{"formula": "delafossite CuScO2", "sg": "R-3m", "case": "electrons", "xc": "PBEsol on HSE06 bands", "remark": "The mobility isn't shown to be converged with the carriers' mesh of wavevectors; The power factor isn't converged with the carriers' mesh of wavevectors", "drift mobility at 300 K (a) [cm²/(V s)]": 85, "drift mobility at 300 K (c) [cm²/(V s)]": 65}